formula & space group & case & theory & result \\
\hline
tetragonal FePdCu$_2$ & P4mm, No. 99 & uniaxial [100] strain of +1% & r2SCAN meta-GGA & average DOS within approximately ±0.2 eV of the Fermi level 0.504 states/eV per atom; Fermi-surface average of v$_F$ 4.935 10⁵ m/s; DOS spin polarization near E$_F$ -43.44 %; largest single-site spin moment (m$_{max}$) 3.195 μB; strain-induced change in total energy 0.487 meV atom⁻¹; uniaxial stress (+ tensile, − compressive) 1.315 GPa \\
Y2Cu2Ga & Immm & - & BEEF-vdW & average DOS within approximately ±0.2 eV of the Fermi level 0.806 states/eV per atom \\